Calculated properties

r²SCAN gives Sc3Ni2IrSn3 intermetallic in P-62m, hexagonal a per-atom electron population of the occupied Sn(5s) states of 1.4, a band center ε_5s − EF of occupied Sn states of -8.10 eV, a per-atom electron population of the occupied Sn(5p) states of 3.1 and a band center ε_5p − EF of occupied Sn states of -3.21 eV.

r2SCAN + spin-orbit coupling predicts that calcium sulfite in Ama2, orthorhombic has a hole-band spin splitting of 0.00 meV and a spin-splitting energy ΔE (CB) of 2 meV.

SG4 predicts that HfZr3B4 in Cm has an E_form of -0.76 eV per atom.

r2SCAN+U+rVV10 predicts that PuCuH2Cl8 in P-1, triclinic has an E_above_hull of 35 meV atom⁻¹, a density of 3.54 g/cm³ and a ΔHf (incl. SOC) of -1.212 eV per atom.

r²SCAN gives scandium zinc nitride (Sc3Zn3N) in Fd-3m, cubic an unscreened plasma frequency of 1.6 eV, a ⟨v_F²⟩^(1/2) of 0.20 ×10⁶ m/s, an electron–phonon coupling-weighted log-average phonon energy ħω_log of 23 meV, a coupling-weighted RMS phonon energy of 28 meV, an EPC constant λ × second moment of the phonon energy ⟨ω²⟩ of 210 meV² and a median phonon energy weighted by α²F(ω)/ω of 21 meV.

HSE06 + spin-orbit coupling predicts that electron transport in strontium hafnium tin oxide (Sr2HfSnO6) in P21/c, monoclinic has a Seebeck coefficient α for a doping density of 1e+18/cm³ at 600 K of -469 μV K⁻¹, a Seebeck coefficient α for a doping density of 1e+19/cm³ at 600 K of -275 μV K⁻¹, a Seebeck coefficient α for a doping density of 1e+20/cm³ at 600 K of -121 μV K⁻¹ and a Seebeck coefficient α for a doping density of 1e+21/cm³ at 600 K of -66 μV K⁻¹.

r²SCAN gives silver gold silicide (Ag2Au8Si) in Imm2, orthorhombic a worst-axis resistivity scaling figure of merit ρ0 × λ of 36.7 ×10⁻¹⁶ Ω m².

HISS gives the (11-20) surface of Sc4Ag2CuAl in R-3m (11.8 Å film) a N(E) within ~0.2 eV of EF of 0.636 states/eV per atom.

r2SCAN+rVV10 with HSE06 band edges predicts that a H interstitial defect in cesium nickel sulfide (Cs2Ni3S4) in P63/mmc, hexagonal (Δμ at the growth limit of lowest defect ΔHf) has an energy of defect formation with the Fermi level at the gap centre of 1.59 eV.

r2SCAN+U gives magnesium nickel cobalt oxide (MgNiCo3O8) in R-3m, rhombohedral a nickel site moment of -1.69 μB and a cobalt site moment of 1.08 μB.

r²SCAN gives silver manganese sulfide (Ag3MnS4) in I-42m, tetragonal a manganese site moment of 2.50 μB and a sulfur site moment of -0.10 μB.

r2SCAN+rVV10 predicts that MgBF5 in C2/c, monoclinic has a net magnetization of 0.00 μB/atom.

r2SCAN+rVV10 gives a neutral Zn vacancy in ordered Cd0.2Zn0.8Te0.8S0.2 in Imm2, orthorhombic (4d site (0, 0.2, 0.05), under Zn-rich conditions) a ΔEf of 2.59 eV.

r²SCAN predicts that scandium zirconium copper telluride (Sc3Zr3CuTe2) in P-62m, hexagonal has a shear modulus of 51.6 GPa, a Young's modulus of 130 GPa, a Poisson ratio of 0.26, a density of 6.10 g/cm³, a bulk modulus B of 88.5 GPa and an elastic anisotropy index Aᵁ of 0.13.

r²SCAN gives a H interstitial defect adjacent to a substitutional Be atom in cubic diamond (carbon) a binding energy for Be(C) (q = -1) + H(i) (q = +1) -> (Be(C)–H(i)) (q = 0) (positive = bound) of 3.67 eV and a binding energy for Be(C) (q = -1) + H(i) (q = 0) -> (Be(C)–H(i)) (q = -1) (positive = bound) of 4.20 eV.

r²SCAN gives palladium gallium arsenide (Pd3GaAs) in Pmc21, orthorhombic a per-atom electron population of the occupied As(4s) states of 1.7, a band center ε_4s − EF of occupied As states of -11.40 eV, a per-atom electron population of the occupied As(4p) states of 3.3 and a band center ε_4p − EF of occupied As states of -3.85 eV.

r2SCAN+rVV10 gives melt-quenched amorphous SiO2-Al2O3 (molar ratio 87:13) (remark: a learned potential made the glass; the cells have voids; this method failed its lab check; its conductivities tend to be low) an Allen-Feldman thermal conductivity at 600 K of 1.14 W/mK.

r2SCAN+U gives AlFeCa3Si3O12 in Ia-3, cubic an E_above_hull of 3 meV atom⁻¹ and a density of 3.72 g/cm³.

r2SCAN+rVV10 gives C14H18N2S6 in P-1, triclinic a DOS effective mass md* of the conduction band of 6.3 mₑ, an effective conduction band density of states (300 K) of 4e+20 cm^-3, an energy separation to the next conduction band of 1.59 eV, an effective hole mass of 4.0 mₑ, a hole DOS mass mdh of 5.2 mₑ and an effective density of states in the valence band at 300 K of 3e+20 cm^-3.

r2SCAN+rVV10 gives CsBaTa6Cl18 in P-31c an average Bader charge of Cs of 0.90 e, an average Bader charge of Ba of 1.64 e, an average Bader charge of Ta of 1.50 e and an average Bader charge of Cl of -0.64 e.

r²SCAN predicts that Ca2CuIrN2 in Pmmm has a density of states at the Fermi energy of 0.22 per eV per atom.

HSE06 + spin-orbit coupling predicts that electrons in MgZnTe2 in Cm has a Seebeck coefficient α for a doping density of 1e+18/cm³ at 300 K of -271 μV K⁻¹, a Seebeck coefficient α for a doping density of 1e+19/cm³ at 300 K of -104 μV K⁻¹ and a Seebeck coefficient α for a doping density of 1e+20/cm³ at 300 K of -54 μV K⁻¹.

HSE gives a randomly substituted solid solution of AlAs0.067N0.933 in P63mc, hexagonal a theoretical Eg (with SOC) of 3.04 eV.

PBE+D3 gives 3C-SiC in F-43m an isotropic modulus of rigidity of 191 GPa, an isotropic modulus of elasticity E of 444 GPa, a Poisson coefficient ν in the isotropic approximation of 0.166, a c11 of 393 GPa, a c12 of 136 GPa and a c13 of 136 GPa. When it is measured, the shear modulus is 168 GPa (β, single crystal, unrelaxed, resolved on {111}<110> slip system, from measured elastic constants), the Young's modulus is 490 GPa (β, whisker), the Poisson's ratio is 0.16 (β, cubic, polycrystal, CVD material), the C11 is 395 GPa (3C, single crystal) and the C12 is 142 GPa (cubic).